Crystal, Symmetry, Case, Functional, Remark, Result, observed
monoclinic copper(II) orthovanadate, P2_1/c, -, HISS, not the ground state, calculated gap between filled and empty levels 3.570 eV; largest spin moment on one atom 0.796 μB, -
triclinic PtO2F2, P-1, -, rVV10, -, mean electron mass 1.92 m_e, -
In6P3As2Sb, Pmm2, -, GGA-PBEsol, without LO-TO splitting, top optical phonon 306 cm-1, -
rhombohedral RbCsS, R-3m, -, GGA-PBEsol, -, long-wavelength refractive index (mean over directions) 1.862; birefringence (extraordinary less ordinary index) -0.009, -
orthorhombic RhTa, Pmma, keeping the MoRh lattice, HISS, -, calculated band gap 0.00 eV, "unstrained RhTa (phase not stated): band gap = 0 eV (a metal, no gap)"
tetragonal CrCoCuO4, P4_122, -, r²SCAN+U, -, electron density of states mass 0.56 m_e; effective density of conduction states at 300 K 1.1e+19 per cm³; distance to the next conduction band of its spin 0.05 eV; distance to the conduction bottom of the other spin 2.54 eV; hole mass 2.8 m_e; hole density of states mass 2.8 m_e, -
tetragonal ZrBa2S2Te2, I4/mmm, +3% uniaxial strain parallel to [001], SevenNet-0 (machine-learned potential), -, volume 33.0 Å³/atom, -
hexagonal Ru19Pr5P12, P-62m, -, r²SCAN, -, elastic constant (C11) 329 GPa; elastic constant (C12) 175 GPa; elastic constant (C13) 151 GPa; elastic constant (C33) 307 GPa; elastic constant (C44) 125 GPa, -